DFT results

Compound, Space group, Theory, Shear modulus μ [GPa], Elastic modulus [GPa]
Hf2(BO4)(PO4), I-4, r2SCAN, 122, 319